Calculated properties

| formula | space group | system | method | result |
|---|---|---|---|---|
| YTa7O19 | P-6c2 | - | r2SCAN | frequency of the lowest Γ-point optical mode (negative values denote imaginary frequencies) 42.31 cm⁻¹; direction-averaged optical dielectric constant 5.056; static refractive index n(0) averaged over directions 2.249; birefringence (n_e − n_o) 0.061 |
| LiSi2P3 | Imm2, orthorhombic | shear strain of +1.5% between the [001] and [100] directions | HSE06 | frequency of the lowest Γ-point optical mode (negative values denote imaginary frequencies) 103.5 cm⁻¹ |
| MnAu4 | I4/m, tetragonal | lattice fixed to that of TiAu4 | PBEsol | frequency of the lowest Γ-point optical mode (negative values denote imaginary frequencies) 66.54 cm⁻¹ |
| Cs2BaCl4 | I4/mmm, tetragonal | - | HSE06 | frequency of the lowest Γ-point optical mode (negative values denote imaginary frequencies) -37.31 cm⁻¹ |
| Cs2KCuF6 | Fm-3m | -1.6% biaxial strain in the (111) plane | r2SCAN | frequency of the lowest Γ-point optical mode (negative values denote imaginary frequencies) 67.33 cm⁻¹ |
| Sr2Au | Pnnm, orthorhombic | - | MACE-MPA-0 (machine-learned potential) | frequency of the lowest Γ-point optical mode (negative values denote imaginary frequencies) 39.76 cm⁻¹ |
| K2NiF4-type Rb2MgF4 | I4/mmm, tetragonal | uniaxial strain ∥ [100]: +1% | MACE-MPA-0 (machine-learned potential) | frequency of the lowest Γ-point optical mode (negative values denote imaginary frequencies) 75.04 cm⁻¹ |
| zinc sulfide | P3m1, trigonal | - | CHGNet 0.3.0+D3(BJ) (machine-learned potential) | frequency of the lowest Γ-point optical mode (negative values denote imaginary frequencies) 24.12 cm⁻¹ |
| ZrAgZn2 | F-43m, cubic | - | PBEsol | frequency of the lowest Γ-point optical mode (negative values denote imaginary frequencies) 134.7 cm⁻¹; electron-phonon coupling strength λ 0.480; conduction-electron mean free path at 300 K 5.315 nm |
| Ag2ZnPbS4 | I-4, tetragonal | ε_biax = -0.5% in the (001) plane | PET-OMat-S (machine-learned potential) | frequency of the lowest Γ-point optical mode (negative values denote imaginary frequencies) 32.43 cm⁻¹ |
| YClBr2 | C2/m, monoclinic | ε_biax = +0.75% in the (001) plane | r2SCAN+D3(BJ) | frequency of the lowest Γ-point optical mode (negative values denote imaginary frequencies) 41.32 cm⁻¹ |
| lead dioxide | Pnnm, orthorhombic | at 3 GPa | LDA | frequency of the lowest Γ-point optical mode (negative values denote imaginary frequencies) 89.02 cm⁻¹ |
| Li2In2Se3Te | C2, monoclinic | - | r2SCAN+D3(BJ)-ATM | frequency of the lowest Γ-point optical mode (negative values denote imaginary frequencies) 57.42 cm⁻¹; direction-averaged optical dielectric constant 5.706; static refractive index n(0) averaged over directions 2.389 |
| NbGa | Cmcm, orthorhombic | - | HSE06 | frequency of the lowest Γ-point optical mode (negative values denote imaginary frequencies) 89.91 cm⁻¹ |
| Y2SnS4 | C2/m, monoclinic | - | PBEsol | frequency of the lowest Γ-point optical mode (negative values denote imaginary frequencies) 46.49 cm⁻¹; direction-averaged optical dielectric constant 8.265; static refractive index n(0) averaged over directions 2.875 |
| AgTlGeF6 | P312, trigonal | ε_biax = -4.5% in the (0001) plane | PBEsol | frequency of the lowest Γ-point optical mode (negative values denote imaginary frequencies) -49.95 cm⁻¹; direction-averaged optical dielectric constant 2.510; static refractive index n(0) averaged over directions 1.584; birefringence (n_e − n_o) -0.004 |